Computed values

IrLiRbCl6 (space group P312) by r2SCAN+rVV10 → cell volume 247.8 Å³, number of atoms in the cell 9, volume per atom 27.53 Å³
Sr4BaTe5 (space group C2/m) by HSE06 → unit cell volume 774.8 Å³, number of formula units Z 2
Sn3TiO8 (space group I-42m) by PET-OMAD-S (machine-learned potential) → cell volume V 264.4 Å³, number of formula units Z 2
Zr3O5Se (space group Pmmn) by r2SCAN+rVV10 → volume of the conventional unit cell 233.8 Å³, number of atoms in the cell 18